DFT results

Ba1 Nd1 Pt4 (F-43m, No. 216) was studied in optPBE-vdW (remark: another spin order may be lower), where its magnetic moment equals 3.55 μB/formula unit.
Within r2SCAN, Ca1 Rh2 Si2 (I4/mmm, No. 139) is found to have a net moment of 0.00 μB per formula unit.
Th3RuAl3Si2 (P-62m) was studied in r2SCAN, where its magnetic moment equals 0.00 μB/formula unit.
Co2 Ge1 Pt2 Si1 (P3m1, No. 156) was studied in LDA (VWN) (remark: another spin order may be lower), where its magnetic moment per formula unit equals 0.86 μB.